Simulation summary

Crystal; Symmetry; Method; Cell volume [Å³]; Number of atoms in the cell
tetragonal magnesium cadmium zinc selenide (Mg2CdZn2Se5); No. 119; r²SCAN+rVV10; 499.8; 20